DFT results

Within PBEsol, CsTiICl2 (P4/mmm) (remark: another spin order may be lower) is found to have a magnetic moment of 2.0 μB per formula unit.
Within r²SCAN, TiV2Cd5B4 (P-6m2) is found to have a total spin moment per formula unit of 1.31 μB.
half-Heusler LiMgBi was studied in r2SCAN+rVV10, where its total magnetic moment per formula unit equals 0.00 μ_B.
AlSnF5 (P21) was studied in r²SCAN, where its net magnetic moment equals 0.00 μB per formula unit.
Ca5Ta4O15 (P-3c1) was studied in r2SCANh, where its magnetic moment equals 0.00 μB/formula unit.
Co3CrO8 (C2/m) was studied in r2SCAN+U+rVV10, where its magnetic moment equals 3.0 μB per formula unit.
Within r2SCAN+rVV10, RbY2CuS4 (Cmcm) is found to have a magnetic moment of 0.00 μB/formula unit.
Within HSE06, NaGaW2O8 (P2/c) is found to have a magnetic moment of 0.00 μB per formula unit.
TaWC2 (P63mc) was studied in r²SCAN, where its total spin moment equals 0.00 μB per formula unit.
K4NiCr2O6 (C2/m) was studied in PBE+U, where its magnetic moment per formula unit equals 0.00 μB.
PrMn2SiGe (Cmcm) was studied in HSE06 (remark: doubtful; another spin order may be lower), where its total spin moment equals 9.35 μB per formula unit.
Within r2SCAN+U, MnGa4O8 (C2/m) (remark: the magnetic order is undecided) is found to have a net magnetic moment of 3.00 μB per formula unit.
Within r²SCAN, Zn4MnSe5 (P3m1) is found to have a magnetic moment of 0.00 μB per formula unit.
TiSi15S32 (I-4) was studied in B3LYP, where its total spin moment equals 0.00 μB per formula unit.
Within PBEsol, MnZnTe2 (R-3m) (remark: another spin order may be lower) is found to have a total magnetic moment of 3.80 μB per formula unit.
Within HSE06, PtNi3 (R-3m) is found to have a total spin moment of 3.87 μB/formula unit.
LiEuAs (P63/mmc) was studied in r²SCAN, where its magnetic moment per formula unit equals 7.00 μB.
IrTe2 (P-3m1) was studied in rev-vdW-DF2, where its magnetic moment equals 0.00 μB/formula unit.
CaNi2B2 (I4/mmm) was studied in r²SCAN, where its magnetic moment per formula unit equals 0.4 μB.
SbSiTe3 (P-31m) was studied in HSE06+D3, where its net magnetic moment equals 0.00 μB per formula unit.
BeZnSi2As4 (P-42c) was studied in r²SCAN, where its net magnetic moment equals 0.00 μB/formula unit.
Within r²SCAN, SrAg2Cl4 (I422) is found to have a magnetic moment per formula unit of 0.00 μB.
Within r²SCAN, Fe4Co3Si (R-3m) is found to have a magnetic moment of 15.09 μB per formula unit.
Within r2SCAN+rVV10, Cu2ZnGeTe2S2 (P21212) is found to have a total magnetic moment per formula unit of 0.00 μ_B.